compound, symmetry, method, remark, elastic constant C11 [GPa], elastic constant C12 [GPa], elastic constant C13 [GPa], elastic constant C33 [GPa], elastic constant C44 [GPa]
Cu₂SrTe₂, P3̄m1, SevenNet-l3i5 (machine-learned potential), doubtful: the cell is unstable against strain in DFT, 86.74, 38.09, 29.82, 69.63, -10.39